Computed values

Crystal  Symmetry  Method  Result
CoCsFeO₄  P312  r2SCAN meta-GGA  volume of the unit cell 253.4 Å³; number of formula units Z 2
InTiZnGa  Pmmm  HSEsol  volume of the unit cell 65.14 Å³; number of formula units Z 1; volume per atom 16.29 Å³
CaGeSe2  Fd-3m  r2SCAN meta-GGA  volume of the unit cell 1575 Å³; number of formula units Z 16
ordered InSb₀.₇₅P₀.₂₅  P4̄3m  DFT (PBE)  volume of the unit cell 270.2 Å³; number of atoms in the cell 8